Computed values

Task: estimate the PW91 result for LaMnPb2 (I4/mmm) (remark: not the ground state).
Answer: total magnetic moment per formula unit 3.87 μB

Task: estimate the PBE+U result for AgMnBO3 (C2/c).
Answer: magnetic moment 0.00 μB/formula unit

Q: What does HSE06+D3 give for POF3 (R3m)?
A: The total magnetic moment per formula unit is 0.00 μB.

Q: What does DFT (r2SCAN) give for LiY2TcH6 (Fm-3m) (remark: the magnetic order is undecided)?
A: The total magnetization is 0.00 μB per formula unit.

Q: What does r²SCANh give for CuB2PS2 (Cc)?
A: The net moment per formula unit is 0.00 μB.

Q: What does hybrid DFT (HSE06) give for VF3 (Pnma)?
A: The magnetic moment is 2.0 μB per formula unit.

Q: What does hybrid DFT (HSE06) give for MgCdTe2 (P-4m2)?
A: The magnetic moment is 0.00 μB/formula unit.

Q: What does r²SCAN+rVV10 give for MnAs2S4 (C2/m)?
A: The total magnetic moment is 0.00 μB per formula unit.

Q: What does DFT-PBE give for Fe2Pt3Ni3 (C2/m) (remark: another spin order may be lower)?
A: The magnetic moment is 8.51 μB/formula unit.

Task: estimate the DFT-PBE result for Cr3SiO8 (Pmmm) (remark: another spin order may be lower).
Answer: net moment per formula unit 6.0 μB

Task: estimate the DFT (r2SCAN) result for Li6CoCl8 Suzuki phase (remark: other calculations of this phase find no net moment).
Answer: net moment 3.0 μB/formula unit

Task: estimate the DD-PBE0 result for KCdCrBr6 (P312) (remark: another spin order may be lower).
Answer: magnetic moment per formula unit 3.00 μB